In experiments on YBi (NaCl type, Fm-3m), the formation enthalpy is -0.954 eV/atom. At the r2SCAN+rVV10 level, YBi (yttrium monobismuthide) in P6_3/mmc, #194 shows an energy above hull of 65 meV/atom, a cohesive energy of 4.52 eV/atom, a states at Fermi level of 0.14 per eV per atom, an unenhanced Sommerfeld coefficient of 0.64 mJ/(mol K²), a density of 7.73 g/cm³ and a formation energy with spin-orbit coupling of -1.056 eV/atom.
At the r2SCAN+rVV10, harmonic level, Cu4Mn13Al11Te32 in P-4, #81 shows a ratio of the lowest phonon gap's upper edge to its lower (1 if there is no gap) by r2SCAN of 1.09, a zero-point energy by r2SCAN of 27.3 meV per atom and a vibrational entropy at 298 K by r2SCAN of 2388 J/(mol K).
According to r2SCAN meta-GGA, BaAuZnSn2 in I-4m2, #119 has an energy above hull of 28 meV/atom, a cohesive energy of 3.22 eV/atom, a states at Fermi level of 0.33 per eV per atom, an unenhanced Sommerfeld coefficient of 3.90 mJ/(mol K²), a density of 8.05 g/cm³ and a formation energy with spin-orbit coupling of -0.534 eV/atom.
At the r2SCAN meta-GGA level, YRhGa in Pnma, #62 shows an energy above hull of 0.0 meV/atom, a cohesive energy of 5.08 eV/atom, a states at Fermi level of 0.66 per eV per atom, an unenhanced Sommerfeld coefficient of 4.68 mJ/(mol K²) and a density of 7.63 g/cm³.
In experiments on CaH2 (Pnma), the heat capacity is 41 J/(mol K) (298.15 K) and the standard entropy is 42 J/(mol K) (298.15 K). At the DFT (PBEsol) level, CaH2 (calcium dihydride) in Fm-3m, #225 shows a mean linear thermal expansion coefficient at 300 K of 12.34 10⁻⁶/K, a mean Grüneisen parameter at 300 K of 1.040, a heat capacity at constant pressure at 300 K of 39.06 J/(mol K) and an entropy at 298.15 K of 35.88 J/(mol K).
At the r2SCAN+rVV10 level, La2PtSe in R-3m shows an energy above hull of 59 meV/atom, a cohesive energy of 6.02 eV/atom, a states at Fermi level of 0.47 per eV per atom, an unenhanced Sommerfeld coefficient of 4.40 mJ/(mol K²), a density of 8.12 g/cm³ and a formation energy with spin-orbit coupling of -1.682 eV/atom.
According to r2SCAN meta-GGA, Sc4SnS2 in Cmcm has an energy above hull of 19 meV/atom, a cohesive energy of 5.09 eV/atom, a states at Fermi level of 0.61 per eV per atom, an unenhanced Sommerfeld coefficient of 10.15 mJ/(mol K²), a density of 4.19 g/cm³ and a formation energy with spin-orbit coupling of -1.484 eV/atom.
At the r2SCAN meta-GGA level, Ti3Fe4Ga in P4/mmm, #123 shows an energy above hull of 127 meV/atom, a cohesive energy of 4.62 eV/atom, a states at Fermi level of 0.61 per eV per atom, an unenhanced Sommerfeld coefficient of 11.52 mJ/(mol K²) and a density of 6.74 g/cm³.
At the r2SCAN meta-GGA level, Zr4NbRh3 in P4/mmm shows an energy above hull of 50 meV/atom, a cohesive energy of 6.30 eV/atom, a states at Fermi level of 0.75 per eV per atom, an unenhanced Sommerfeld coefficient of 14.16 mJ/(mol K²) and a density of 8.71 g/cm³.
At the DFT (PBEsol) level, CaAg2S2 in P-3m1, #164 shows an entropy at 298.15 K of 189.50 J/(mol K).
According to r2SCAN meta-GGA, Na2CrZrSe4 in P2/m, #10 has an energy above hull of 28 meV/atom, a cohesive energy of 4.00 eV/atom, a states at Fermi level of 0.24 per eV per atom, an unenhanced Sommerfeld coefficient of 4.48 mJ/(mol K²) and a density of 4.68 g/cm³.
At the PBEsol+DMFT level, Y2RuZnC in P4/mmm, #123 shows an electronic heat capacity coefficient γ of 3.130 mJ/(mol K²).
According to PBEsol+DMFT, Ir2CoZn(11-20) surface in R3m, #160 (slab thickness = 5.4 Å) has an electronic heat capacity coefficient γ of 52.44 mJ/(mol K²).
At the r2SCAN meta-GGA level, Ca2Al5 in C2/m, #12 shows an energy above hull of 43 meV/atom, a cohesive energy of 3.43 eV/atom, a states at Fermi level of 0.30 per eV per atom, an unenhanced Sommerfeld coefficient of 4.90 mJ/(mol K²) and a density of 2.36 g/cm³.
At the r2SCAN+rVV10 level, La3Pt3Sb4 in I-43d, #220 shows an energy above hull of 34 meV/atom, a cohesive energy of 5.41 eV/atom, a states at Fermi level of 0.79 per eV per atom, an unenhanced Sommerfeld coefficient of 18.6 mJ/(mol K²), a density of 9.88 g/cm³ and a formation energy with spin-orbit coupling of -1.180 eV/atom.
According to r2SCAN meta-GGA, Ca2SnGe2 in P4/mbm has an energy above hull of 19 meV/atom, a cohesive energy of 3.65 eV/atom, a states at Fermi level of 0.39 per eV per atom, an unenhanced Sommerfeld coefficient of 4.55 mJ/(mol K²), a density of 4.66 g/cm³ and a formation energy with spin-orbit coupling of -0.617 eV/atom.
At the r2SCAN meta-GGA level, SrAgZn3 in Cmcm, #63 shows an energy above hull of 41 meV/atom, a cohesive energy of 2.04 eV/atom, a states at Fermi level of 0.55 per eV per atom, an unenhanced Sommerfeld coefficient of 6.45 mJ/(mol K²) and a density of 6.23 g/cm³.
According to PET-OMat, harmonic, at constant volume, on a structure that the potential relaxed and DFT didn't, Bi2CrS4 in P2_1/m, #11 has a harmonic heat capacity at 298 K by a learned potential of 162.4 J/(mol K).
According to r2SCAN+rVV10, a-Si0.95C0.05 (ρ = 2.349 g/cm³) (remark: a learned potential made the glass) has a vibrational entropy at 300 K of 2.41 k_B per atom and a zero-point energy of 62.0 meV/atom.
At the r2SCAN+rVV10 level, GdSI in Pmmn, #59 shows an isochoric heat capacity (50 K) of 32.7 J/(mol K), an isochoric heat capacity (100 K) of 53.4 J/(mol K), an isochoric heat capacity (200 K) of 67.5 J/(mol K), an isochoric heat capacity (298 K) of 71.4 J/(mol K), an isochoric heat capacity (600 K) of 73.8 J/(mol K) and an isochoric heat capacity (1000 K) of 74.4 J/(mol K).
At the r2SCAN meta-GGA level, TiWN2 in Pmm2 shows a lowest optical phonon at the zone centre (negative if imaginary) of 244.4 cm⁻¹, a mean linear thermal expansion coefficient at 300 K of 4.441 10⁻⁶/K, a mean Grüneisen parameter at 300 K of 1.559, a heat capacity at constant pressure at 300 K of 70.96 J/(mol K) and an entropy at 298.15 K of 56.08 J/(mol K).
At the r2SCAN+rVV10, harmonic, at constant volume level, RbPt2Te3 in R-3m shows a harmonic heat capacity at 298 K by r2SCAN of 145.2 J/(mol K).
According to r2SCAN+DMFT at 600 K with a fixed double counting, TiC6 in R-3m, #166 (double counting: fixed, bands: r2scan, kelvin: 600) has a magnetic ions' share of the states at the poorer edge of the gap by DMFT, taken as 0 if there is no gap or a wide band sets it of 0.00 % and an electronic heat capacity coefficient by DMFT of 29.4 mJ/(mol K²).
According to DFT (PBEsol), ScNi2Si2 in I4/mmm, #139 has a lowest optical phonon at the zone centre (negative if imaginary) of 172.8 cm⁻¹, a mean linear thermal expansion coefficient at 300 K of 9.897 10⁻⁶/K, a mean Grüneisen parameter at 300 K of 1.690, a heat capacity at constant pressure at 300 K of 112.50 J/(mol K) and an entropy at 298.15 K of 123.65 J/(mol K).